PBEsol predicts that hexagonal LiCaP (space group P$\bar{6}$2m) has a unit cell volume (9 atoms) of 169.8 Å³.
PBEsol gives tetragonal Ba$_2$Au$_3$Se$_2$Te$_2$ (space group I4/mmm) a unit cell volume (Z = 2) of 575.4 Å³.